DFT results

Calculations on MgCa₂BaTe₄ (Cmcm) with r²SCAN+rVV10 yield an energy above the ground-state hull of 46 meV atom⁻¹, a cohesive energy of the solid of 4.02 eV per atom, a crystallographic density Dx of 4.56 g/cm3 and a spin-orbit-corrected formation energy per atom of -1.697 eV per atom.
Calculations on Gd₃ONSe₂ (C2/m) with r²SCAN yield an energy above the ground-state hull of 1 meV atom⁻¹, a cohesive energy of the solid of 6.04 eV per atom and a crystallographic density Dx of 7.30 g/cm3.
Calculations on caesium ruthenate (Pnma) with r²SCAN yield an energy above the ground-state hull of 0.0 meV atom⁻¹, a cohesive energy of the solid of 4.22 eV per atom and a crystallographic density Dx of 4.51 g/cm3.
Calculations on IrNaF₆ (R-3) with r²SCAN yield an energy above the ground-state hull of 0.0 meV atom⁻¹, a cohesive energy of the solid of 3.76 eV per atom, a crystallographic density Dx of 4.71 g/cm3 and a spin-orbit-corrected formation energy per atom of -2.110 eV per atom.
With r²SCAN+rVV10, we obtain for potassium tetraselenoantimonate (R3c) an energy above the ground-state hull of 0.0 meV atom⁻¹, a cohesive energy of the solid of 3.07 eV per atom, a crystallographic density Dx of 3.67 g/cm3 and a spin-orbit-corrected formation energy per atom of -1.026 eV per atom.
With r²SCAN+U, we obtain for La3Al2CrO9 (P-3m1) an energy above the ground-state hull of 16 meV atom⁻¹ and a crystallographic density Dx of 6.64 g/cm3.
With r²SCAN+rVV10, we obtain for C₉H₁₁FN₂O₃ (P-1) an energy above the ground-state hull of 223 meV atom⁻¹, a cohesive energy of the solid of 4.79 eV per atom and a crystallographic density Dx of 1.60 g/cm3.
Calculations on Al₃SmPb₂O₈ (Pn-3m) with r²SCAN (remark: 4f levels left out) yield an energy above the ground-state hull of 18 meV atom⁻¹, a crystallographic density Dx of 5.98 g/cm3 and a spin-orbit-corrected formation energy per atom of -2.776 eV per atom.
With r²SCAN+rVV10, we obtain for C₁₂H₃₄B₁₂N₄ (P-1) an energy above the ground-state hull of 226 meV atom⁻¹, a cohesive energy of the solid of 4.46 eV per atom and a crystallographic density Dx of 1.19 g/cm3.
With r²SCAN+rVV10, we obtain for C₁₈H₁₇Cl₂NO₅ (P1) an energy above the ground-state hull of 326 meV atom⁻¹, a cohesive energy of the solid of 4.86 eV per atom and a crystallographic density Dx of 1.53 g/cm3.
Calculations on CrFe₂Cl₈ (Cm) with r²SCAN+U+rVV10 yield an energy above the ground-state hull of 114 meV atom⁻¹ and a crystallographic density Dx of 2.70 g/cm3.
With r²SCAN+rVV10, we obtain for KTl2BiBr6 (R3) an energy above the ground-state hull of 53 meV atom⁻¹, a cohesive energy of the solid of 2.79 eV per atom, a crystallographic density Dx of 5.08 g/cm3 and a spin-orbit-corrected formation energy per atom of -1.013 eV per atom.